Computed values

Crystal & Space group & Functional & Remark & Result \\
\hline
YTiNi4Ga2 & P-6m2 & SevenNet-l3i5 (machine-learned potential) & - & cell volume V (Z = 1) 119.6 Å³ \\
CdPbO2 & P21/m & PBE+D3(BJ) & - & cell volume V (Z = 2) 152.0 Å³; volume per atom 19.00 Å³ \\
BaMn$_{2}$O$_{4}$ & P2$_{1}$/m & r2SCAN+rVV10 & - & cell volume V 191.0 Å³; number of formula units Z 2 \\
InGa$_{5}$P$_{3}$Sb$_{3}$ & Cm & WC & - & cell volume V (Z = 2) 609.8 Å³ \\
TiV$_{2}$ & Fd-3m & DFT-r2SCAN & - & cell volume V (24 atoms) 356.9 Å³ \\
TaTi$_{2}$Ni$_{3}$Al$_{18}$ & C2 & EAM (force field) & - & cell volume V (Z = 2) 770.8 Å³ \\
La$_{2}$SnO$_{2}$Cl & P4/nmm & r2SCAN+rVV10 & - & cell volume V (12 atoms) 254.9 Å³ \\
U2Zr & P6/mmm & LDA+SOC & - & cell volume V 58.43 Å³; number of formula units Z 1 \\
In$_{3}$IrO & R-3c & DFT-PBEsol & - & cell volume V (hexagonal axes, Z = 6) 522.0 Å³ \\
Te$_{2}$Se & P6$_{3}$mc & r2SCAN+rVV10 & - & cell volume V 182.8 Å³; number of formula units Z 2; volume per atom 30.46 Å³ \\
ErAu & Cmcm & DFT-r2SCAN & - & cell volume V 182.6 Å³; number of formula units Z 4 \\
NaRa2O6I & Fm-3m & r2SCAN+D3(BJ) & - & cell volume V 605.1 Å³; number of formula units Z 4 \\
CaZnAsCl & R-3m & PET-OMAD-S+D3(BJ) (machine-learned potential) & - & cell volume V (hexagonal axes, Z = 6) 517.5 Å³ \\
Pd$_{5}$Ni & P4/mmm & HISS & doubtful & cell volume V (Z = 1) 87.41 Å³ \\
MnGa$_{4}$ & Im-3m & DFT-r2SCAN & - & cell volume V (10 atoms) 172.7 Å³ \\
CoPtPdNi & Pmmm & EAM (force field) & - & cell volume V 51.46 Å³; number of atoms in the cell 4 \\
TaAu$_{2}$ & P6$_{3}$/mmc & r2SCAN+SOC & - & cell volume V (Z = 2) 104.7 Å³; volume per atom 17.45 Å³ \\
InBN2 & P-4m2 & MS-B86bl & - & cell volume V 40.49 Å³; number of formula units Z 1; volume per atom 10.12 Å³ \\
brookite titanium dioxide & - & r2SCAN0 & - & cell volume V (Z = 8) 251.9 Å³ \\
Au$_{2}$P$_{3}$ & C2/m & SevenNet-0 (machine-learned potential) & - & cell volume V 391.2 Å³; number of atoms in the cell 20 \\
mercury selenide (HgSe) & P3$_{2}$21 & DFT (LDA) & - & cell volume V 144.7 Å³; number of formula units Z 3 \\
lead hafnate (PbHfO$_{3}$) & Pbam & DFT-PBEsol & - & cell volume V 556.8 Å³; number of formula units Z 8; volume per atom 13.92 Å³ \\
Mg$_{6}$Cr$_{2}$RhV$_{9}$O$_{24}$ & C2/m & DFT-r2SCAN & - & cell volume V 888.7 Å³; number of formula units Z 2 \\
Sr2RuH6 & Fm-3m & WC & - & cell volume V (Z = 4) 428.5 Å³ \\